Compound  Space group  Case  Method  Result
Zn2BN2Cl  C2/c  -  PBEsol0  lowest zone-center optical phonon frequency (negative if imaginary) 68.99 cm⁻¹
ordered Sn₀.₂₅Si₀.₇₅  I4̄2d  -  DFT-HSE06  cell volume per atom 23.2 Å³/atom
B2 NiMn  -  Rh substitutional on Ni, 1 of 16 replaced  DFT-r2SCAN  substitution energy -0.44 eV
BaAgP  Cmcm  -  r²SCAN+rVV10  Ba-site Vzz -12.0 ×10²¹ V/m²; asymmetry parameter η of the Ba EFG tensor 0.17; absolute value of the nuclear quadrupole coupling constant of barium 68.6 MHz; highest zero-field quadrupole resonance frequency of the Ba nuclei 34.5 MHz; Ag-site Vzz -23.2 ×10²¹ V/m²; asymmetry parameter η of the Ag EFG tensor 0.10
K₃ScTa₂O₈  P3̄m1  -  r²SCAN shifted to the HSE06 gap  RI (long-wavelength limit) 1.77; ε∞ 3.15; refractive index at a wavelength of 589 nm 1.80; zero-frequency electronic birefringence Δn(0) 0.064; birefringence at 589 nm 0.067; Abbe number 43
SrCoOsO6  P312  -  r²SCAN+U  Sr-site Vzz -2.37 ×10²¹ V/m²; asymmetry parameter η of the Sr EFG tensor 0.01; absolute value of the nuclear quadrupole coupling constant of strontium 17.5 MHz; highest zero-field quadrupole resonance frequency of the Sr nuclei 2.92 MHz; Co-site Vzz 1.78 ×10²¹ V/m²
monoclinic Y2O3  C2/m  at 10 GPa  DFT-r2SCAN  optical transition energy (median) 9.862 eV
Sr₆YFe(BO₃)₆  R3̄  -  r²SCAN+U  Weiss temperature θW -0.41 K
AlAsO₄  I4₁md  -  DFT-PBEsol  electron effective mass 0.28 m_e
SrNb8O14  Pbam  at 600 K  DFT-r2SCAN  phonon frequency below which 50% of the heat is carried 75 cm⁻¹; phonon frequency below which 90% of the heat is carried 246 cm⁻¹
Mg₂Ag₅Al₅  Pmmm  -  DFT-r2SCAN  average QTAIM charge of Mg 1.60 e; average QTAIM charge of Ag -1.25 e; average QTAIM charge of Al 0.61 e
KTbP2O7·2H2O  P21/c  -  DFT-r2SCAN  K-site Vzz -2.82 ×10²¹ V/m²; asymmetry parameter η of the K EFG tensor 0.27; absolute value of the nuclear quadrupole coupling constant of potassium 4.12 MHz; highest zero-field quadrupole resonance frequency of the K nuclei 2.08 MHz
ordered CdGe₀.₅Si₀.₅As₂  I4̄  antisite Si on the Ge sublattice, optimal growth conditions for forming the defect  r²SCAN+rVV10 with HSE06 band edges  E_form (EF at midgap) 0.03 eV
Tl₃Y₂BiS₆  C2/m  -  r²SCAN shifted to the HSE06 gap + SOC  RI (long-wavelength limit) 2.95; ε∞ 8.71; refractive index at a wavelength of 589 nm 3.70; zero-frequency electronic birefringence Δn(0) 0.079; birefringence at 589 nm 0.210; absorption threshold for vertical transitions at α = 1 μm⁻¹ 2.00 eV
Bi₄Pt₄O₁₃  F4̄3m  (110) facet  DFT-r2SCAN  E_vac − EF 4.85 eV
Li₃CaGa₂  C2/m  -  DFT-r2SCAN  cell volume per atom 19.3 Å³/atom